Simulation summary

| crystal | symmetry | system | functional | mean atomic volume [A^3/atom] |
|---|---|---|---|---|
| ordered In$_{0.5}$Ga$_{0.5}$N | P$\bar{4}$m2 | biaxially strained by -1% in the (110) plane | PBEsol | 13 |